Computed values

Compound & Space group & Functional & Result \\
\hline
chalcopyrite zinc silicon phosphide & - & SevenNet-0 (machine-learned potential) & cell volume 309.4 Å³; number of formula units Z 4; volume per atom 19.34 Å³ \\
Ti4W4Co4Ni3Pt & Immm & GGA-PBEsol & conventional cell volume (Z = 2) 414.4 Å³ \\
In2BiAs & I-42d & HSE06+D3 & unit cell volume 504.5 Å³; number of atoms in the cell 16 \\
K2HgF6 & Fm-3m & LDA & unit cell volume (Z = 4) 518.5 Å³; volume per atom 14.40 Å³ \\
RbNa2Ag3Sb2 & R-3m & r²SCAN+rVV10 & unit cell volume (hexagonal axes) 654.5 Å³; number of atoms in the cell 24 \\
Pb2HfZrO6 & R3m & SevenNet-0 (machine-learned potential) & volume of the unit cell (hexagonal axes) 448.7 Å³; number of atoms in the cell 30; volume per atom 14.96 Å³ \\
Cs4TlIBr4 & C2/m & GGA-PBE & cell volume 995.2 Å³; number of atoms in the cell 20 \\
SnSi2O6 & C2 & r²SCAN & cell volume 252.8 Å³; number of formula units Z 2 \\
orthorhombic tridymite (silica) & C222_1 & PET-OMAD-S (machine-learned potential) & unit cell volume (24 atoms) 368.0 Å³ \\
double perovskite Sr2CuOsO6 & - & r²SCAN & unit cell volume (20 atoms) 245.4 Å³ \\
ScGaN2 & Pna21 & LDA & volume of the unit cell (16 atoms) 197.3 Å³; volume per atom 12.33 Å³ \\
SrCaO2 & Fd-3m & r²SCAN & unit cell volume 988.2 Å³; number of formula units Z 16; volume per atom 15.44 Å³ \\
Ba2VWO6 & Fm-3m & HSE & cell volume V 530.8 Å³; number of atoms in the cell 40 \\
double perovskite Cs2NaInBr6 & - & TM & unit cell volume (40 atoms) 1343 Å³ \\
YZn3Ga & I4mm & r²SCAN & unit cell volume 178.0 Å³; number of formula units Z 2; volume per atom 17.80 Å³ \\
Sc2Ni2Ge3 & Cmcm & PET-OMat-S (machine-learned potential) & unit cell volume 448.9 Å³; number of formula units Z 4 \\
GeSn3C6 & R3m & rev-vdW-DF2 & unit cell volume (hexagonal axes) 394.4 Å³; number of formula units Z 3 \\
Au4In3GaO8 & P-3m1 & r²SCAN & unit cell volume (16 atoms) 224.8 Å³ \\
Fe3Mn2PdNi6 & Pmm2 & MACE-MPA-0 (machine-learned potential) & volume of the unit cell (Z = 1) 141.6 Å³ \\
Cr3Ga & Pm-3n & r²SCAN & unit cell volume (8 atoms) 114.7 Å³; volume per atom 14.34 Å³ \\
AlB5N6 & Amm2 & MACE-MPA-0+D3(BJ) (machine-learned potential) & cell volume V (24 atoms) 226.7 Å³ \\
Ba5Ta2V2O15 & P-3m1 & PBE+U & volume of the conventional unit cell 337.7 Å³; number of atoms in the cell 24 \\
CoCu3Al8 & C2 & EAM (force field) & cell volume (24 atoms) 377.7 Å³; volume per atom 15.74 Å³ \\
zavaritskite (BiOF) & P4/nmm & r²SCAN & unit-cell volume (6 atoms) 87.00 Å³ \\
α-magnesium sulfate & - & r²SCAN & unit-cell volume (Z = 4) 264.7 Å³ \\
RuNiSi & F-43m & PET-OMat-S (machine-learned potential) & conventional cell volume 167.7 Å³; number of atoms in the cell 12 \\
rock-salt strontium oxide & - & SevenNet-0 (machine-learned potential) & cell volume V (8 atoms) 141.3 Å³ \\
Hf2Pt2SSe7 & P3m1 & PBE+D3(BJ) & conventional cell volume 266.1 Å³; number of formula units Z 1 \\
Nb2Ru2Al & C2/m & GGA-PBEsol & cell volume V 160.2 Å³; number of formula units Z 2 \\
Sc4Pt7Ga6 & Im-3m & GGA-PBE & unit cell volume 571.2 Å³; number of atoms in the cell 34 \\
Ca2MgO3 & Immm & r²SCAN & cell volume (12 atoms) 148.2 Å³ \\
BeCu2SnTe4 & I-4 & GGA-PBEsol & unit cell volume (Z = 2) 421.7 Å³; volume per atom 26.35 Å³ \\